crystal & symmetry & case & theory & remark & result \\
\hline
cubic SrO(100)/SiO₂(001) [P4₁2₁2] & - & - & r2SCAN+rVV10 with HSE06 band edges & - & Ev(film) - Ev(substrate) 1.71 eV; Ec(film) - Ec(substrate) -1.07 eV \\
BaTe₂ & #140 & - & HSE06 & - & optical permittivity ε_opt 7.02; lowest optical phonon frequency ω_opt(Γ) 17 1/cm; top of the phonon spectrum at Γ with the LO–TO correction applied 185 1/cm \\
GaMoTaC & #187 & - & r²SCAN & - & mean ε2 over 800–2500 nm (interband only, no Drude term) 37 \\
CoPt2 & Immm & spins up-down-up-down & vdW-DF2 & - & net spin moment 0.0 Bohr magnetons per atom \\
Pd₂Mg & #62 & - & r²SCAN & - & ρλ product along the least favorable axis 30.0 ×10⁻¹⁶ Ω m² \\
Sr2Cu2ZnAl & Ibam & - & r²SCAN & - & Sr 4d partial density of states at the Fermi level per eV per Sr atom 0.88; Cu 3d partial density of states at the Fermi level per eV per Cu atom 0.11; Zn 3d partial density of states at the Fermi level per eV per Zn atom 0.011; Al 3p partial density of states at the Fermi level per eV per Al atom 0.89 \\
As2Se5 & Fdd2 & - & r2SCAN+rVV10 and r2SCAN & - & Raman shift Δν̃ of the most intense peak 266 1/cm; integrated intensity of the strongest Raman line as a percentage of the total 25; scattering efficiency per unit path length and solid angle of the strongest Raman peak 3700 ×10⁻⁹ per cm per sr; Raman scattering efficiency dS/dΩ summed over all modes 15000 ×10⁻⁹ per cm per sr; mean ε∞ 6.38 \\
AlNiCo₃Si₃ & #6 & - & r²SCAN & - & enthalpy of formation -0.4 eV/atom \\
Cu2PdSiTe4 & I-42m & - & r2SCAN+rVV10 & - & ρλ product along the least favorable axis 25.2 ×10⁻¹⁶ Ω m² \\
Nb & - & Pt_Nb defect, sublattice concentration 1/32 & r²SCAN & - & a-axis length 3.294 Å; mean distance between the dopant and its 8 nearest neighbours 2.851 Å; change in average atomic volume -0.937 % \\
InRh₃Dy₂ & #164 & - & r²SCAN & 4f levels left out & calculated energy gap 0.0 eV \\
Ca8Ga2Sn & C2/m & - & r²SCAN & - & number of 5p electrons per tin atom in filled states 4.4; Sn 5p-band center vs. EF (occupied states) -1.97 eV \\
Ti₅Si₄ & #62 & (001) surface plane, terminated by half a layer of Ti, with 2 Si, Si, Si, 4 Ti, 4 Ti, Si, Si, 2 Si, 2 Ti and 2 Si beneath & r²SCAN & - & tensile surface stress τ averaged over in-plane directions 1.8 N/m \\
Hg0.5625Cd0.4375S/Zn0.4375Mg0.5625Se on InP(110) & - & - & HSE06+SOC & - & Ec(second layer) - Ec(first layer) 1.437 eV; Ev(first layer) - Ev(second layer) 0.307 eV; calculated energy gap of the first layer 1.044 eV; calculated energy gap of the second layer 2.787 eV \\
TiTaFe4 & F-43m & - & r²SCAN & - & Ti 3d partial density of states at the Fermi level per eV per Ti atom 0.71; Ta 5d partial density of states at the Fermi level per eV per Ta atom 0.76; Fe 3d partial density of states at the Fermi level per eV per Fe atom 0.51 \\
BiFeF6 & R-3 & - & r2SCAN+U & - & band gap pressure coefficient 22.4 meV/GPa; calculated bandgap volume deformation potential αV -0.27 eV; calculated dE_g^dir/d ln V -0.25 eV; d ln μ/d ln V of the magnetic moment μ -0.01; inverse volume compressibility 12.0 GPa \\